Q: What does r2SCAN give for Na3CeNp2N6 (C2/m)?
A: The density of states at the Fermi level with spin-orbit coupling is 0.10 per eV per atom.

Q: What does r2SCAN give for Ti₃BO (Cmcm, No. 63)?
A: The mean atomic volume is 11 A^3/atom.

Q: What does r2SCAN give for Ru₂SrBa₃O₉ (C2/c, No. 15)?
A: The ⟨μ_spin(Ru)⟩ including induced moments is 2.82 μB.

Q: What does r2SCAN+rVV10 give for the (110) surface of NbAs (I41md)?
A: The surface energy σ is 2.3 J/m2.

Task: estimate the r2SCAN with HSE06 band edges result for an Oᵢ center in wurtzite beryllia (P6₃mc, No. 186) (remark: further charges may be stable).
Answer: trap level E_t − E_v (+/0) 1.34 eV, trap depth E_c − E_t (+/0) 8.24 eV, trap level E_t − E_v (0/2-) 5.68 eV and trap depth E_c − E_t (0/2-) 3.89 eV

Q: What does r2SCAN give for WTaTi₃ (C2/m, No. 12)?
A: The NN Ti–W separation is 2.64 Å, the first-neighbor distance r(Ti–Ti) is 2.67 Å and the NN Ta–W separation is 2.79 Å.

Q: What does HSE06 + SOC give for holes in C12H24MgO2 (P-1) (remark: The holes are so heavy that they may hop rather than move in bands, which the calculation assumes)?
A: The 900 K Seebeck coefficient when doped to 1e+18 carriers per cubic centimeter is 720 μV K⁻¹, the 900 K Seebeck coefficient when doped to 1e+19 carriers per cubic centimeter is 522 μV K⁻¹, the 900 K Seebeck coefficient when doped to 1e+20 carriers per cubic centimeter is 322 μV K⁻¹ and the 900 K Seebeck coefficient when doped to 1e+21 carriers per cubic centimeter is 117 μV K⁻¹.

Q: What does r2SCAN+rVV10 give for GaMnBa₂S₅ (Cmc2₁, No. 36)?
A: The energy span of the magnon dispersion is 24 meV and the slowest magnon speed is 0.63 km s⁻¹.

Task: estimate the r2SCAN result for Co₇Y₃Si₂ (R3̄m, No. 166).
Answer: V_zz at the Si nucleus -3.62 ×10²¹ V/m² and η of the EFG at Si 0.00

Task: estimate the r2SCAN result for Ni₃AgCu₂O₆ (C2/m, No. 12).
Answer: net spin moment 0.2 Bohr magnetons per atom

Q: What does r2SCAN+rVV10 give for PuNpO₆ (P1̄, No. 2)?
A: The energy offset ΔE to the next same-spin valence band is 0.51 eV.

Q: What does r2SCAN give for Au₂La (I4₁/amd, No. 141)?
A: The density of states at the Fermi level with spin-orbit coupling is 0.48 per eV per atom.

Q: What does HSE12s+SOC give for Al₃Ga₂NiSc₃ (P6̄2m, No. 189)?
A: The calculated energy band gap is 0.0 eV.

Q: What does r2SCAN give for V3Co3Pt2 (Pmmm)?
A: The average Bader volume per V atom is 9.8 Å^3, the average Bader volume per Co atom is 11.7 Å^3 and the average Bader volume per Pt atom is 19.0 Å^3.

Q: What does r2SCAN+rVV10 with HSE06 band edges give for hexagonal InGaO₃ (0001)/trigonal Ho₂O₂Se (0001) (remark: 4f levels left out)?
A: The band offset VBM(InGaO₃) − VBM(Ho₂O₂Se) is -2.57 eV and the band offset CBM(InGaO₃) − CBM(Ho₂O₂Se) is -2.23 eV.

Q: What does r2SCAN give for PuAg₂F₆ (Immm, No. 71)?
A: The electron DOS effective mass is 39 m_0, the effective density of states at the conduction band edge at 300 K is 6e+21 cm^-3, the energy difference from the first conduction band to the next with the same spin is 0.07 eV, the m_h* is 6.7 m_0, the hole density-of-states effective mass is 7.1 m_0 and the N_V (300 K) is 4.7e+20 cm^-3.

Task: estimate the HSE06 result for BaSO4 (Pnma).
Answer: calculated energy band gap 8.3 eV

Q: What does HSE06 + SOC give for conduction-band electrons in zinc titanium nitride (Pna2₁, No. 33)?
A: The maximum power factor divided by relaxation time at 300 K is 7.0 ×10¹⁰ W/(m K² s), the maximum power factor divided by relaxation time at 600 K is 18 ×10¹⁰ W/(m K² s) and the maximum power factor divided by relaxation time at 900 K is 33 ×10¹⁰ W/(m K² s).

Task: estimate the r2SCAN result for PtRuY₂(001) surface (P4/mmm, No. 123) (top layer a half layer of Pt, then Y).
Answer: surface energy σ 1.4 J/m2

Task: estimate the r2SCAN result for PtNiYLa (Amm2, No. 38).
Answer: ε_2 at 0.5 eV excluding the intraband (Drude) term 63, ε_2 at 0.75 eV excluding the intraband (Drude) term 35, ε_2 at 1 eV excluding the intraband (Drude) term 20, ε_2 at 1.25 eV excluding the intraband (Drude) term 19, ε_2 at 1.5 eV excluding the intraband (Drude) term 20 and ε_2 at 2 eV excluding the intraband (Drude) term 18

Task: estimate the r2SCAN+rVV10 result for ReTe2 (P-1).
Answer: hole density-of-states effective mass 1.5 m_0, N_V (300 K) 4.6e+19 cm^-3 and energy offset between the first and second valence bands 0.28 eV

Q: What does r2SCAN give for BaCu₂As₂O₈ (P1̄, No. 2)?
A: The NN As–O separation is 1.69 Å, the NN Cu–O separation is 1.89 Å and the NN Ba–O separation is 2.78 Å.

Q: What does HSE06 give for Ni7Cu2 (C2/m) (on the lattice of Pd7Cu2) (remark: doubtful: the cell isn't fully relaxed)?
A: The density of states within about 0.2 eV of the Fermi energy is 0.328 states/eV per atom, the spin polarisation in the vicinity of the Fermi level is -17.64 % and the maximum atom-resolved spin moment is 1.026 μB.

Task: estimate the r2SCAN+rVV10 result for ThLa₂Sr₂BaTe₆ (P4̄m2, No. 115).
Answer: E_form -1.8 eV/atom